Computed values

formula, symmetry, functional, result
Mn3Po2Te, No. 59, HSE06, theoretical smallest valence-to-conduction band separation at the same k-point 2.08 eV
MgHgSi2As4, No. 82, HSE06, theoretical smallest valence-to-conduction band separation at the same k-point 1.55 eV
Ba2YbOsO6, No. 225, HSE06, theoretical smallest valence-to-conduction band separation at the same k-point 2.15 eV
Bi3AlS6, No. 36, HSE06, theoretical smallest valence-to-conduction band separation at the same k-point 2.36 eV; theoretical SOC-corrected band gap 1.54 eV; theoretical spin-orbit-corrected direct band-gap energy 1.69 eV
Th(SeO3)(SeO4), No. 14, HSE06, theoretical smallest valence-to-conduction band separation at the same k-point 5.99 eV; theoretical SOC-corrected band gap 5.97 eV; theoretical spin-orbit-corrected direct band-gap energy 5.99 eV
Ba2SiP2, No. 14, HSE06, theoretical smallest valence-to-conduction band separation at the same k-point 1.13 eV; theoretical SOC-corrected band gap 0.80 eV
NaBaP3O6N3H3, No. 12, r²SCAN, theoretical smallest valence-to-conduction band separation at the same k-point 5.90 eV
PbZrO3, Pbam, HSE06, theoretical smallest valence-to-conduction band separation at the same k-point 3.86 eV
Ba2PAt, R-3m, r2SCAN+rVV10, theoretical smallest valence-to-conduction band separation at the same k-point 1.52 eV; theoretical SOC-corrected band gap 1.48 eV; theoretical spin-orbit-corrected direct band-gap energy 1.48 eV
monoclinic LaSc3(BO3)4, No. 15, HSE06, theoretical smallest valence-to-conduction band separation at the same k-point 6.52 eV; theoretical SOC-corrected band gap 6.42 eV
Cs2TeBr4Cl2, I4/mmm, r2SCAN+rVV10, theoretical smallest valence-to-conduction band separation at the same k-point 2.53 eV; theoretical SOC-corrected band gap 2.10 eV
Ca2MgAsN, No. 123, HSE06, theoretical smallest valence-to-conduction band separation at the same k-point 0.06 eV; theoretical SOC-corrected band gap 0.00 eV